RbInW2O8 (P-3m1) / DFT-r2SCAN / band-gap shift per unit pressure: 23.0 meV/GPa / theoretical hydrostatic deformation potential of the gap (dE_g/dlnV): -0.61 eV / theoretical dE_g^dir/d ln V: -0.85 eV / bulk modulus −V(∂P/∂V): 26.6 GPa
Ba3InBi3 (Cmce) / r2SCAN+rVV10 / average Bader volume of Ba: 32.1 Å^3 / average Bader volume of In: 25.1 Å^3 / average Bader volume of Bi: 57.3 Å^3
BaMgAsF (P4/nmm), F vacancy, in the growth that favours it most / r2SCAN with HSE06 band edges (remark: further charges may be stable) / ΔHf (EF = E_VBM + Eg/2): -0.17 eV
AgBiSeS (P6_3mc) / r2SCAN+rVV10 shifted to the HSE06 gap / theoretical absorption edge offset above Eg: 0.24 eV / direct optical absorption onset E_onset at 10 μm⁻¹: 1.91 eV / 589 nm absorption coefficient due to k-conserving transitions: 21 per μm / limiting efficiency of a 0.5-micrometre-thick solar cell based on the direct absorption spectrum: 24.6 %
Sr6TiO8 (Fm-3m), O self-interstitial (O_i) / r2SCAN with HSE06 band edges / no. of unpaired electrons for defect charge +1: 1 / no. of unpaired electrons for defect charge 0: 0.00 / no. of unpaired electrons for defect charge -1: 1 / no. of unpaired electrons for defect charge -2: 0.00
BaIr2B2 (I4/mmm), (101) slab, film thickness 7.4 Å / PBEsol+SOC / work function φ: 4.2 eV
D022 TaGa3 / HSE06 + spin-orbit coupling / intrinsic conductivity per unit relaxation time (σ/τ) at T = 300 K: 83 ×10¹⁸ per Ω m s / intrinsic conductivity per unit relaxation time (σ/τ) at T = 600 K: 86 ×10¹⁸ per Ω m s / intrinsic conductivity per unit relaxation time (σ/τ) at T = 900 K: 94 ×10¹⁸ per Ω m s
Ag2In3Sn (Fmm2) / TPSS (remark: doubtful: it includes the strain energy of another functional's geometry) / formation energy from the elements: 0.0 eV atom⁻¹
CuScSnSe3 (P2_1/m), Mössbauer hyperfine parameters of 119Sn / DFT-r2SCAN / Sn IS vs. CaSnO3 or SnO2: 3.67 mm/s / nuclear quadrupole splitting of Sn: 0.40 mm/s / zz component of the Sn electric-field-gradient tensor in its principal axis system: -4.65 ×10²¹ V/m² / electric field gradient asymmetry η at the tin nucleus: 0.46
Zr2GeO6 (C2/c) / r2SCAN+rVV10 / volumetric mass density: 6.03 g/cm^3 / formation energy with respect to competing phases: 2 meV atom⁻¹ / crystal binding energy relative to isolated atoms: 6.86 eV atom⁻¹
Pm-3m Ca3BiN(110) on Fm-3m K2PdCl6(110) / r2SCAN+rVV10 / interfacial work of separation: 1.71 J/m² / closest atomic contact across the interface: 2.58 angstrom
CaNi4O8 (R-3m), -1.5% uniaxial strain parallel to [0001] / PBEsol+DMFT / theoretical bandgap: 0.8 eV
Sc3HfAu4 (R-3m) / DFT-r2SCAN / reflectance at 450 nm: 29 % / reflectance at 550 nm: 32 % / reflectance at 633 nm: 46 % / reflectance at 650 nm: 48 %
CrFe2Rh2 (C2/c) / DFT-HSE06 / theoretical bandgap: 0.0 eV
KNH2 (P2_1/m), (110) slab, outermost layer H, subsurface H and KN / r2SCAN+rVV10 / perpendicular relaxation of the outermost hydrogen atoms away from the slab's central plane: 0.31 angstrom
Ba3MnTi2O9 (P-3m1) / DFT-HSE06 / theoretical bandgap: 2.9 eV
amorphous Si2N2O, Pd on Si's site / DFT-HSE06 (remark: this method missed its lab check in oxides; a learned potential made the glass) / std. dev. over sites, vertical level vs. VBM, -1 → -2: 0.34 eV / std. dev. over sites, vertical level vs. VBM, -2 → -1: 0.41 eV
V2TiSe4Te2 (P-6m2) / DFT (LDA) (remark: doubtful: the smearing may have much effect on the result) / net magnetic moment μ: 0.1 Bohr magnetons per atom
Pt4Ni3Sn (I4/mmm), (110)-layered antiferromagnetic order / DFT-PBEsol / theoretical bandgap: 0.0 eV
BaRa2Ga3Si3H3 (R3) / LAK (remark: doubtful: it includes the strain energy of another functional's geometry) / formation energy from the elements: -0.4 eV atom⁻¹
Nb2Te3 (P21/m) / DFT-r2SCAN / density of states at the Fermi energy including spin-orbit interaction: 0.42 per eV per atom
KSeAsS (Cc) / DFT-PBEsol / static dielectric constant: 7
Zr3TaC2N2 (R-3m) / DFT-r2SCAN / electron occupation of the 4d subshell per zirconium atom: 2.5 / EF-referenced center of mass of the occupied Zr 4d partial DOS: -4.27 eV / electron occupation of the 5d subshell per tantalum atom: 3.5 / EF-referenced center of mass of the occupied Ta 5d partial DOS: -4.29 eV / electron occupation of the 2p subshell per carbon atom: 3.3 / EF-referenced center of mass of the occupied C 2p partial DOS: -4.15 eV
amorphous Al2O3-TiO2 (molar ratio 61.3:38.7) / r2SCAN+rVV10 (remark: a learned potential made the glass) / ε∞: 3.46 / static dielectric constant (electronic + ionic): 13.0
Y3ScTe6 (R-3) / r2SCAN+rVV10 / volume: 35 A^3/atom
Co6NiAs4 (P-6m2) / DFT-r2SCAN / average QTAIM charge of Co: 0.17 e / average QTAIM charge of Ni: 0.34 e / average QTAIM charge of As: -0.34 e
La2CuSiAl6 (P4mm) / DFT-PBEsol / elastic tensor component C44: 48.66 GPa / Poisson's ratio (Hill): 0.301 / polycrystalline P-wave velocity: 5.459 km/s / transverse elastic wave velocity in the polycrystal: 2.912 km/s / Debye temperature derived from elastic moduli: 360.0 K
Sr2YPd4Ga3 (P-4m2) / DFT-r2SCAN / shear modulus μ: 20.2 GPa / modulus of elasticity: 55.7 GPa / Poisson ratio (ν): 0.38 / volumetric mass density: 6.95 g/cm^3 / bulk modulus −V(∂P/∂V): 76.2 GPa / universal anisotropy: 0.23
Pt3Cu2Au (P-3m1) / DFT-r2SCAN / shortest Pt–Cu distance: 2.62 angstrom / nearest-neighbour spacing d(Au–Au): 2.76 angstrom
Sc3Mn2IrGe3 (Amm2) / DFT-r2SCAN / formation energy from the elements: -0.8 eV atom⁻¹
Hf3ZrN4 (R3m), neutral N vacancy (site 3 of 4), 32-atom cell / DFT-r2SCAN / density of electronic states g(E) within roughly 0.4 eV on either side of the Fermi level: 0.330 states/eV per atom
Rb3AgCu2Br8 (P-3m1) / r2SCAN+rVV10 / formation energy from the elements: -1.1 eV atom⁻¹